{"formula": "LaYPtAg", "sg": "F-43m, cubic", "xc": "r2SCAN meta-GGA", "permittivity at 633 nm (ε1)": -0.54, "permittivity at 633 nm (ε2)": 7.2}
{"formula": "ScNi2Ge2", "sg": "P4/nmm, tetragonal", "xc": "r2SCAN meta-GGA", "permittivity at 633 nm (ε1)": 0.28, "permittivity at 633 nm (ε2)": 16}
{"formula": "Ti3CuAl2N", "sg": "Fd-3m, cubic", "xc": "r2SCAN meta-GGA", "permittivity at 633 nm (ε1)": 2.9, "permittivity at 633 nm (ε2)": 21}
{"formula": "Sr2Ni3PdGe4", "sg": "P-4m2, tetragonal", "xc": "r2SCAN meta-GGA", "permittivity at 633 nm (ε1)": -7.1, "permittivity at 633 nm (ε2)": 10}
{"formula": "BaMg2Au2Sn2", "sg": "R-3m, rhombohedral", "xc": "r2SCAN meta-GGA", "permittivity at 633 nm (ε1)": 7.9, "permittivity at 633 nm (ε2)": 14}
{"formula": "BaRh3Cu2", "sg": "P6/mmm", "xc": "r2SCAN meta-GGA", "permittivity at 633 nm (ε1)": -13, "permittivity at 633 nm (ε2)": 23}
{"formula": "GaGeSb", "sg": "R-3m", "xc": "r2SCAN+rVV10", "permittivity at 633 nm (ε1)": 20, "permittivity at 633 nm (ε2)": 9.6}
{"formula": "La2Pd3PtSn2", "sg": "P3m1, trigonal", "xc": "r2SCAN meta-GGA", "permittivity at 633 nm (ε1)": -0.54, "permittivity at 633 nm (ε2)": 8.3}
{"formula": "Zr2AgGe2", "sg": "P4/mbm, tetragonal", "xc": "r2SCAN meta-GGA", "permittivity at 633 nm (ε1)": 9.6, "permittivity at 633 nm (ε2)": 18}
{"formula": "Mn5Co", "sg": "P4/mmm, tetragonal", "xc": "r2SCAN meta-GGA", "permittivity at 633 nm (ε1)": 3.0, "permittivity at 633 nm (ε2)": 17}
{"formula": "In3Se", "sg": "Cmmm", "xc": "r2SCAN+rVV10", "permittivity at 633 nm (ε1)": -6.0, "permittivity at 633 nm (ε2)": 17}
{"formula": "SrRhGe2", "sg": "Cmcm, orthorhombic", "xc": "r2SCAN meta-GGA", "permittivity at 633 nm (ε1)": -6.1, "permittivity at 633 nm (ε2)": 12}
{"formula": "Ni9CuGa2", "sg": "P4/mmm, tetragonal", "xc": "r2SCAN meta-GGA", "permittivity at 633 nm (ε1)": -9.9, "permittivity at 633 nm (ε2)": 20}
{"formula": "YbMgSn", "sg": "P-62m, hexagonal", "xc": "r2SCAN meta-GGA", "permittivity at 633 nm (ε1)": 16, "permittivity at 633 nm (ε2)": 32}
{"formula": "DyNiC2", "sg": "Amm2", "xc": "r2SCAN meta-GGA", "permittivity at 633 nm (ε1)": 7.7, "permittivity at 633 nm (ε2)": 17}
{"formula": "LaPdAuAl2", "sg": "P4/nmm, tetragonal", "xc": "r2SCAN meta-GGA", "permittivity at 633 nm (ε1)": -5.2, "permittivity at 633 nm (ε2)": 13}